First-principles data

optB88-vdW run on Al4In2AsPSb4 (Cm) (remark: doubtful: it includes the strain energy of another functional's geometry) finished: ΔE_mix vs. P3m1 InAl2PSb2 and P3m1 InAl2AsSb2 = -0.408 meV per atom